- hexagonal HfB₂, -2.4% uniaxial deformation along [0001]: DFT (r2SCAN) resistivity from phonons at 300 K (in the basal plane) 4.530 μΩ cm, resistivity from phonons at 300 K (along c) 5.714 μΩ cm, electron-phonon coupling constant λ 0.134, electrons' mean free path at 300 K 48.25 nm [experiment: unstrained HfB2 (P6/mmm): resistivity = 9.09 μΩ cm; unstrained HfB2 (hexagonal, P6/mmm): resistivity = 9 μΩ cm]